With rSCAN, we obtain for L12 FePt3 (Pm-3m) (remark: not the ground state) a unit cell volume (4 atoms) of 58.91 Å³.
With DFT (LDA), we obtain for SrAlO₃ (Pm3̄m) a volume of the unit cell (Z = 1) of 53.05 Å³.